First-principles data

When the (100) facet of rocksalt ZrC is calculated with RPA, on RPBE's structures, the adsorption energy of CO in the RPA is -0.94 eV. When the (10-10) facet of CaNi3Al2 (space group P6/mmm) is calculated with RPA, on RPBE's structures, the adsorption energy of CO in the RPA is -1.88 eV. When the (11-20) facet of RhAuPb2 (space group P-3m1) (sites: 2) is calculated with RPA, on RPBE's structures, the adsorption energy of CO in the RPA is -0.86 eV.